DFT results

crystal; space group; theory; result
Nb6Co5Cu; Immm; PBEsol; "unit cell volume 340.6 Å³; number of atoms in the cell 24"
RuLiZn2; P4/mmm; vdW-DF3-opt1; unit cell volume (4 atoms) 52.09 Å³
B3N2P; I-4m2; SCAN; "cell volume 91.54 Å³; number of formula units Z 2"
half-Heusler PtScSb; F-43m; optB88-vdW; "unit cell volume (Z = 4) 264.1 Å³; volume per atom 22.01 Å³"
Cr5B2Si; I4/mcm; PBEsol; "conventional cell volume 314.4 Å³; number of atoms in the cell 32"
SnCu3; P63/mmc; PBE; "unit-cell volume 116.8 Å³; number of formula units Z 2"
ScPtGa; P63/mmc; r2SCAN+SOC; unit cell volume (Z = 2) 101.9 Å³
SnCo2La2; R-3m; HSE06; "unit cell volume (hexagonal axes, Z = 3) 435.4 Å³; volume per atom 29.03 Å³"
NiSn; Pnma; PBEsol; "volume of the unit cell 129.5 Å³; number of atoms in the cell 8; volume per atom 16.19 Å³"
Pb2Zr; Fddd; SevenNet-l3i5 (machine-learned potential); "conventional cell volume (Z = 16) 1330 Å³; volume per atom 27.71 Å³"
Y2Au4InAl3; P-4m2; r2SCAN; cell volume V (10 atoms) 203.0 Å³
Al8Pd2La; C2/m; r2SCAN; volume of the conventional unit cell (22 atoms) 393.4 Å³